Computed values

Compound  Space group  System  Functional  Remark  Result
NbCoBe4  P6/mmm  -  DFT (r2SCAN)  -  largest atomic moment 0.65 μB; magnetisation 0.18 T; size of the spin polarisation at Fermi level 5 %; lead of parallel spins over the best other order 0.0 meV per magnetic atom
TlCoF4  P4/nmm  -  r²SCAN+U  -  density 5.92 g/cm³; energy above competing phases 81 meV/atom
Th2(CN2)N2  P-1  -  r²SCAN+rVV10  -  shear modulus 50 GPa; Young's modulus 133 GPa
Zr2Si4CGe5  P3m1  -  DFT (r2SCAN)  -  density of states within about 0.4 eV of the Fermi level 0.573 states/eV per atom
HoZnBiO  P4/nmm  -  DFT (r2SCAN)  -  density 9.43 g/cm³; energy above competing phases 118 meV/atom
LiCa2Al3  R-3m  -  DFT (r2SCAN)  -  phonon-limited resistivity at 300 K along the best direction 17.24 μΩ cm; ratio of the highest to the lowest resistivity by direction 2.17; phonon-limited resistivity at 77 K by Ziman's formula in r2SCAN 2.46 μΩ cm; rise of the phonon-limited resistivity with temperature at 300 K in r2SCAN 0.38 % per K; Drude lifetime of the electrons at 300 K in r2SCAN 9.7 fs; plasma energy in r2SCAN 4.91 eV
CaPd5  P6/mmm  -  DFT (r2SCAN)  -  width of the hyperbolic range of photon energy 0.00 eV; chroma C* 5; lightness L* 83; redness a* 0.00; yellowness b* 5; least plasma energy over polarisations 4.58 eV
AsSbSe2Te  R3m  two-dimensional crystal, 2L  PBE+D3(BJ)  -  cleavage energy 0.5 J/m²
ScAlN2  R3m  -  DFT (PBEsol)  -  shear modulus (Hill average) 56.47 GPa; Young's modulus (Hill average) 152.2 GPa; elastic constant C11 277.0 GPa; elastic constant C12 110.4 GPa; elastic constant C13 98.35 GPa
TiFe3Co2  Cmmm  (100) surface, 4.0 Å film  DFT (PBE)  doubtful  density of states within about 0.2 eV of the Fermi level 1.018 states/eV per atom; spin polarisation near the Fermi level -47.53 %; largest spin moment on one atom 2.616 μB
ZrO2  P4_2/nmc  +1% strain applied along the [110] axis  DFT (PBE)  -  mean electron mass 0.80 electron masses
AgSnSb  P2_13  -  DFT (PBEsol)  -  net moment 0.0 μB per atom
Fe2AsSe3  C2/m  -  r²SCAN+rVV10  -  bulk modulus 123 GPa
CsSiHSe  C2/m  (100) surface  r²SCAN+rVV10  -  surface energy 0.3 J/m²
Ce2ScB6C3  P6/mmm  -  DFT (r2SCAN)  -  energy of formation -0.7 eV per atom
zinc-blende InP  F-43m  (001) in-plane biaxial strain of -1%  GFN1-xTB (tight binding)  -  energy relative to the unstrained cell 1.303 meV/atom; mean in-plane stress, positive in tension -0.789 GPa